Calculated properties

Crystal, Space group, Method, Energy width ΔE of the hyperbolic window [eV], Average interband dielectric loss factor ε″ over the 800–2500 nm band
tetragonal IrPd2Zn4, I4/mmm, r2SCAN, 0.00, 16
orthorhombic Sc4AgAl3, Pmmm, r2SCAN, 0.00, 27
rhombohedral BaPdGaSn, R3m, r2SCAN, 0.00, 19
orthorhombic Hf2AuAl, Amm2, r2SCAN, 0.00, 28
tetragonal La5Zn4Ge, P4/mmm, r2SCAN, 0.00, 38
Sr3YSe4, Cmmm, r2SCAN+rVV10, 0.00, 0.76
AgAuIn2, Amm2, r2SCAN, 0.00, 55
tetragonal La2Cu4Ga3Sn, P-4m2, r2SCAN, 0.00, 31
Ca2ScAg3, P4/mmm, r2SCAN, 0.00, 27
Nb2PtSn, P4/mmm, r2SCAN, 0.00, 46
tetragonal CaZnGa3, I4mm, r2SCAN, 0.23, 17
orthorhombic Pd4TlSb2As, Imm2, r2SCAN, 0.00, 51
orthorhombic Fe3Co3Ga2, Pmmm, r2SCAN, 0.00, 38
Ca2In9Ga, P4/mmm, r2SCAN, 0.00, 92
Mg5Ag3, I4/mmm, r2SCAN, 0.00, 19
Ba6Au5As, Immm, r2SCAN, 0.00, 18
Mg4Ag3Al, P4/mmm, r2SCAN, 0.00, 37
hexagonal YbCu2, P6_3/mmc, r2SCAN, 0.00, 58
monoclinic Pd8GeSb2, C2/m, r2SCAN, 0.00, 34
rhombohedral Y2InS, R3m, r2SCAN+rVV10, 0.00, 24
tetragonal ordered LaGa0.5Al0.5, P4/mmm, r2SCAN, 0.00, 37
tetragonal Zr5S4, I4/m, r2SCAN, 0.00, 31
monoclinic Ba3Mg2Ag4, C2/m, r2SCAN, 0.00, 35
CuAg5Ga4, C2/m, r2SCAN, 0.00, 63
monoclinic Hf3Zr2Ni2, C2/m, r2SCAN, 0.00, 43
Ca3Pd4Sn2, C2/m, r2SCAN, 0.16, 28
tetragonal Sr2Pt4InSn3, P-4m2, r2SCAN, 0.00, 36
tetragonal Ag5Zn4In, P4/mmm, r2SCAN, 0.00, 22
hexagonal SnAsSe3, P6_3mc, r2SCAN+rVV10, 0.00, 11
tetragonal Sr2NiSn8, P4/mmm, r2SCAN, 0.00, 82
orthorhombic ZrTa5, Cmmm, r2SCAN, 0.00, 24
orthorhombic Mg6RhIr, Pmm2, r2SCAN, 0.00, 36